DFT results

formula & symmetry & theory & remark & ratio of bulk modulus to shear modulus & vl [km s⁻¹] & speed of sound (transverse waves) [km s⁻¹] & average sound velocity [km s⁻¹] & ΘD [K] & minimum lattice thermal conductivity [W m⁻¹ K⁻¹] \\
\hline
TaAu5 intermetallic & P4/mmm & DFT (r2SCAN) & metallic, and in good metals electrons carry most of the heat & 5.32 & 3.36 & 1.30 & 1.48 & 169 & 0.49 \\
tantalum niobium carbide Ta4NbC4 & I4/m & DFT (r2SCAN) & metallic, and in good metals electrons carry most of the heat & 1.57 & 6.31 & 3.71 & 4.11 & 532 & 1.4 \\
Ge2S5 & P-1 & r2SCAN+rVV10 & - & 1.54 & 2.76 & 1.63 & 1.81 & 184 & 0.39 \\
silver cobalt telluride AgCoTe2 & R-3m & r2SCAN+rVV10 & metallic, and in good metals electrons carry most of the heat & 4.48 & 3.40 & 1.41 & 1.59 & 164 & 0.41 \\
barium silver bismuth oxide Ba3AgBiO6 & R-3c & DFT (r2SCAN) & - & 2.63 & 4.29 & 2.16 & 2.42 & 277 & 0.71 \\
yttrium chromium sulfide YCrS3 & Pnma & DFT (r2SCAN) & - & 1.90 & 6.13 & 3.41 & 3.80 & 423 & 1.0 \\
Co2Rh2IrPt2 intermetallic & C2/m & DFT (r2SCAN) & metallic, and in good metals electrons carry most of the heat & 2.34 & 4.97 & 2.59 & 2.90 & 361 & 0.99 \\
NbCuZnIn intermetallic & Pmmm & DFT (r2SCAN) & metallic, and in good metals electrons carry most of the heat & 1.91 & 5.13 & 2.85 & 3.17 & 374 & 0.94 \\